Calculated properties

Cs3GdF6 [I4/m] by DFT-r2SCAN → electrons per atom (filled shells, F 2p) 5.7, band centre from the valence band top (filled shells, F 2p) -1.43 eV
(0 0 1)-oriented AgSnMnTe3 surface [P21/m], film thickness 9.3 Å by HISS → net magnetic moment 0.67 μB per atom
SbAsSe3 [Pnma] by r2SCAN+rVV10 → shear modulus 16.7 GPa, Young's modulus 42.7 GPa, Poisson ratio 0.28, density 5.58 g/cm³, hydrostatic bulk modulus 30.0 GPa, universal anisotropy index 1.7
SrAu4Zn6 [P-6m2], neutral vacancy on the Zn sublattice (VZn) (11-fold site), 33-atom supercell, referenced to the pure elements by vdW-DF-cx (remark: doubtful: it includes the strain energy of another functional's geometry) → formation energy 1.41 eV
Sc2Ir5SiB2 [P4/mbm], electron transport by HSE06 + SOC → Seebeck coefficient at 600 K (doping 1e+18 per cm³) -31 μV/K, Seebeck coefficient at 600 K (doping 1e+19 per cm³) -31 μV/K, Seebeck coefficient at 600 K (doping 1e+20 per cm³) -30 μV/K, Seebeck coefficient at 600 K (doping 1e+21 per cm³) -25 μV/K
C10H20Cl2N2O2Si2 [P21/c] by r2SCAN+rVV10 → energy above hull 230 meV/atom, cohesive energy 4.35 eV/atom, density 1.48 g/cm³
CaYRh [I4mm] by r2SCAN+rVV10 → formation energy -0.45 eV per atom
CsSn2Cl5 [I4/mcm] by r2SCAN+rVV10 and r2SCAN → mean electronic permittivity 3.80
MgCdZn4Te6 [P3m1], neutral vacancy on the Te sublattice (VTe) (site 1 of 6), 48-atom simulation cell by DFT-HSE06 → theoretical widest gap near the Fermi level 1.495 eV, theoretical gap between filled and empty levels 1.495 eV
(1 0 0)-oriented AlH2P3O10·2H2O surface [P2/c], H-terminated, with H and 2 O beneath, from the bulk band edges by DFT-HSE06 → surface electron affinity 1.40 eV
MnRuRhGe [F-43m] by DFT-PBEsol (remark: without LO-TO splitting) → highest zone-center phonon frequency 249 cm⁻¹
CrMnSi2 [P21] by r2SCAN+DMFT at 600 K with a fixed double counting, paramagnetic → paramagnet's gap by DMFT 0.0 eV, largest instantaneous local moment along one axis by DMFT 2.00 μB, paramagnet's largest lasting local moment along one axis by DMFT 0.64 μB